First-principles data

* V12Ni (R-3m): r²SCAN+SOC orbital moments (spins along c, Ni) 0.024 μB, orbital moments (spins along a, Ni) 0.010 μB
* Ta2Co2Au (P4/mbm): r²SCAN+SOC orbital moments (spins along c, Co) 0.044 μB, orbital moments (spins along a, Co) 0.054 μB
* NiAuS2 (P63/mmc): r²SCAN+SOC orbital moments (spins along c, Ni) 0.039 μB, orbital moments (spins along c, S) -0.004 μB, orbital moments (spins along a, Ni) 0.038 μB, orbital moments (spins along a, S) 0.001 μB
* TaMnRu2 (P4/mmm): r²SCAN+SOC orbital moments (spins along c, Ta) -0.008 μB, orbital moments (spins along c, Ru) 0.001 μB, orbital moments (spins along a, Ta) -0.002 μB, orbital moments (spins along a, Ru) -0.008 μB